BaNd2ZnS5 (space group I4/mcm) was studied in Boltzmann equation in r²SCAN, where its share of the lattice thermal conductivity that is tunnelling between modes at 300 K by the Boltzmann equation in r2SCAN equals 18.81 %, its ratio of the lattice thermal conductivity in r2SCAN at 300 K in the best direction to that in the worst equals 1.04, its lattice thermal conductivity in r2SCAN at 300 K in the worst direction equals 1.37 W/(m K), its mean width of the phonons, as a share of their frequency, in r2SCAN at 300 K equals 3.7 % and its mean lattice thermal conductivity at 300 K by the Boltzmann equation in r2SCAN equals 1.41 W/(m K). Within Boltzmann equation in r²SCAN, brownmillerite Sr2In2O5 (space group Ima2) is found to have a share of the lattice thermal conductivity that is tunnelling between modes at 300 K by the Boltzmann equation in r2SCAN of 18.57 %, a ratio of the best direction's lattice thermal conductivity to the worst's at 300 K by the Boltzmann equation in r2SCAN of 1.10, a lattice thermal conductivity in its worst direction at 300 K by the Boltzmann equation in r2SCAN of 2.37 W/(m K), a mean width of the phonons, as a share of their frequency, at 300 K by the Boltzmann equation in r2SCAN of 4.06 % and a mean lattice thermal conductivity in r2SCAN at 300 K of 2.49 W/(m K). huntite-type neodymium gallium borate was studied in Boltzmann equation in r²SCAN, where its share of the lattice thermal conductivity that is tunnelling between modes at 300 K by the Boltzmann equation in r2SCAN equals 10.54 % and its mean width of the phonons, as a share of their frequency, at 300 K by the Boltzmann equation in r2SCAN equals 1.74 %. LiY3MgAs4 (space group P2/m) was studied in Boltzmann equation in r²SCAN+rVV10, where its share of the lattice thermal conductivity that is tunnelling between modes at 300 K by the Boltzmann equation in r2SCAN equals 2.59 % and its mean width of the phonons, as a share of their frequency, at 300 K by the Boltzmann equation in r2SCAN equals 0.64 %. MgZnTe2 (space group P-4m2) was studied in Boltzmann equation in r²SCAN+rVV10, where its share of the lattice thermal conductivity that is tunnelling between modes at 300 K by the Boltzmann equation in r2SCAN equals 0.38 %, its ratio of the best direction's lattice thermal conductivity to the worst's at 300 K by the Boltzmann equation in r2SCAN equals 1.17, its lattice thermal conductivity in its worst direction at 300 K by the Boltzmann equation in r2SCAN equals 10.64 W/(m K), its mean width of the phonons, as a share of their frequency, at 300 K by the Boltzmann equation in r2SCAN equals 0.93 % and its mean lattice thermal conductivity in r2SCAN with dispersion forces at 300 K equals 11.8 W/(m K). SiTe (silicon monotelluride) (space group Cmc2_1) was studied in Boltzmann equation in r²SCAN+D4, where its share of the lattice thermal conductivity that is tunnelling between modes at 300 K by the Boltzmann equation in r2SCAN equals 0.26 %, its mean lattice thermal conductivity in r2SCAN with dispersion forces at 300 K equals 9.5 W/(m K), its mean width of the phonons, as a share of their frequency, at 300 K by the Boltzmann equation in r2SCAN equals 0.81 %, its lattice thermal conductivity in its worst direction at 300 K by the Boltzmann equation in r2SCAN equals 1.21 W/(m K) and its ratio of the best direction's lattice thermal conductivity to the worst's at 300 K by the Boltzmann equation in r2SCAN equals 11.88. 9R-barium germanate (space group R-3m) was studied in Boltzmann equation in r²SCAN, where its share of the lattice thermal conductivity that is tunnelling between modes at 300 K by the Boltzmann equation in r2SCAN equals 7.08 %, its ratio of the lattice thermal conductivity in r2SCAN at 300 K in the best direction to that in the worst equals 1.03, its lattice thermal conductivity in r2SCAN at 300 K in the worst direction equals 5.06 W/(m K), its mean width of the phonons, as a share of their frequency, in r2SCAN at 300 K equals 2.2 % and its mean lattice thermal conductivity at 300 K by the Boltzmann equation in r2SCAN equals 5.11 W/(m K). Sc2SeS2 (space group Immm) was studied in Boltzmann equation in r²SCAN+rVV10, where its share of the lattice thermal conductivity that is tunnelling between modes at 300 K by the Boltzmann equation in r2SCAN equals 1.49 %, its ratio of the best direction's lattice thermal conductivity to the worst's at 300 K by the Boltzmann equation in r2SCAN equals 1.87, its lattice thermal conductivity in its worst direction at 300 K by the Boltzmann equation in r2SCAN equals 7.11 W/(m K), its mean width of the phonons, as a share of their frequency, at 300 K by the Boltzmann equation in r2SCAN equals 1.33 %, its mean lattice thermal conductivity at 300 K by the Boltzmann equation in r2SCAN equals 10.23 W/(m K) and its mean lattice thermal conductivity in r2SCAN with dispersion forces at 300 K in grains of 20 nm equals 3.95 W/(m K). ZnO (zinc oxide) (space group P6_3mc) was studied in Boltzmann equation in r²SCAN, where its share of the lattice thermal conductivity that is tunnelling between modes at 300 K by the Boltzmann equation in r2SCAN equals 0.84 %, its ratio of the best direction's lattice thermal conductivity to the worst's at 300 K by the Boltzmann equation in r2SCAN equals 1.01, its lattice thermal conductivity in r2SCAN at 300 K in the worst direction equals 37.0 W/(m K), its mean width of the phonons, as a share of their frequency, at 300 K by the Boltzmann equation in r2SCAN equals 0.74 % and its mean lattice thermal conductivity at 300 K by the Boltzmann equation in r2SCAN equals 37.30 W/(m K). Measurements on ZnO (wurtzite, P63mc) find a thermal conductivity of 60 W/(m K) (300 K). Within Boltzmann equation in r²SCAN, BaCaSn (space group Pnma) is found to have a share of the lattice thermal conductivity that is tunnelling between modes at 300 K by the Boltzmann equation in r2SCAN of 5.00 %, a ratio of the best direction's lattice thermal conductivity to the worst's at 300 K by the Boltzmann equation in r2SCAN of 1.19, a lattice thermal conductivity in its worst direction at 300 K by the Boltzmann equation in r2SCAN of 1.50 W/(m K), a mean width of the phonons, as a share of their frequency, at 300 K by the Boltzmann equation in r2SCAN of 1.40 % and a mean lattice thermal conductivity at 300 K by the Boltzmann equation in r2SCAN of 1.59 W/(m K). Within Boltzmann equation in r²SCAN, Ge3SiO8 (space group P3_2) is found to have a share of the lattice thermal conductivity that is tunnelling between modes at 300 K by the Boltzmann equation in r2SCAN of 10.20 %, a ratio of the best direction's lattice thermal conductivity to the worst's at 300 K by the Boltzmann equation in r2SCAN of 2.27, a lattice thermal conductivity in r2SCAN at 300 K in the worst direction of 3.40 W/(m K), a mean width of the phonons, as a share of their frequency, at 300 K by the Boltzmann equation in r2SCAN of 1.60 % and a mean lattice thermal conductivity at 300 K by the Boltzmann equation in r2SCAN of 4.80 W/(m K). Within Boltzmann equation in r²SCAN, zircon-type thorium germanate is found to have a share of the lattice thermal conductivity that is tunnelling between modes at 300 K by the Boltzmann equation in r2SCAN of 3.00 %, a ratio of the best direction's lattice thermal conductivity to the worst's at 300 K by the Boltzmann equation in r2SCAN of 1.15, a lattice thermal conductivity in its worst direction at 300 K by the Boltzmann equation in r2SCAN of 10.69 W/(m K), a mean width of the phonons, as a share of their frequency, at 300 K by the Boltzmann equation in r2SCAN of 1.30 % and a mean lattice thermal conductivity in r2SCAN at 300 K of 11.2 W/(m K).